Simulation summary

HfCoPtZn (space group F-43m) / DFT (r2SCAN) / bare plasma frequency ω_pl 3.93 eV / root mean square (RMS) electron velocity on the Fermi surface 5.72 ×10⁵ m/s / ρ_0 × λ 18.6 ×10⁻¹⁶ Ω m²